Computed values

hcp Cu in P63/mmc by EAM (force field) → conventional cell volume (2 atoms) 23.52 Å³, volume per atom 11.76 Å³
PtMgLa2O6 in P21/c by r2SCAN meta-GGA → unit cell volume (20 atoms) 249.2 Å³
AlRbF4 in P4/mbm by PET-MAD-S 1.6 (machine-learned potential) → volume of the unit cell (Z = 2) 164.6 Å³
GaInMg4P2N8 in Pm by r2SCAN meta-GGA → unit-cell volume 183.2 Å³, number of formula units Z 1, volume per atom 11.45 Å³
RbO3Cl in R3m by DFT (PBEsol) → cell volume (hexagonal axes) 259.0 Å³, number of formula units Z 3
Co6NiPtSi8 in R3 by DFT (PBE) → unit cell volume (hexagonal axes, Z = 3) 547.4 Å³, volume per atom 11.40 Å³
Ga2Sc3YN6 in Pmm2 by DFT (PBE) → cell volume V 139.3 Å³, number of atoms in the cell 12, volume per atom 11.61 Å³
CdAg2SiS3Se in Cm by DFT-LDA → volume of the conventional unit cell 346.8 Å³, number of formula units Z 2, volume per atom 21.68 Å³
Os2V in I4/mmm by DFT (PBE) → unit cell volume 85.50 Å³, number of formula units Z 2
Si-XII by r2SCAN meta-GGA → cell volume V (hexagonal axes) 435.3 Å³, number of atoms in the cell 24
SnNiSr8 in P-6m2 by r2SCAN meta-GGA → cell volume V 972.2 Å³, number of atoms in the cell 20
NbTiZrN3 in P3m1 by DFT (PBEsol) → conventional cell volume 62.95 Å³, number of formula units Z 1
Ti6IrGa5 in Immm by r2SCAN meta-GGA → conventional cell volume (24 atoms) 367.0 Å³
Bi2Pb2Ca3O12 in P1 by r2SCAN+rVV10 → cell volume V 264.1 Å³, number of atoms in the cell 19, volume per atom 13.90 Å³
Pt2B in P63/mmc by HSEsol → conventional cell volume 74.34 Å³, number of atoms in the cell 6
Na2PSe2S in C2/m by r2SCAN+rVV10 → volume of the unit cell 581.8 Å³, number of atoms in the cell 24
WAs2 in I4/mmm by DFT (PBE) → unit cell volume (6 atoms) 112.9 Å³
K4Fe4P5O20 in Cc by r2SCAN+U → volume of the conventional unit cell (Z = 4) 1808 Å³
SnCaS2 in Pmn21 by r2SCAN meta-GGA → unit-cell volume 194.6 Å³, number of atoms in the cell 8
LaYAg2 in Fm-3m by r2SCAN meta-GGA → unit cell volume (Z = 4) 414.9 Å³
Ga3PAs2 in Imm2 by PET-OMAD-S (machine-learned potential) → unit cell volume 261.5 Å³, number of formula units Z 2
TaCrO4 in Pmc21 by r2SCAN+U → volume of the conventional unit cell (12 atoms) 142.9 Å³, volume per atom 11.91 Å³
KCdInP2 in I-4m2 by r2SCAN meta-GGA → unit cell volume 266.0 Å³, number of formula units Z 2, volume per atom 26.60 Å³
gamma′-Co4N by DFT (PBE) → volume of the unit cell 51.52 Å³, number of atoms in the cell 5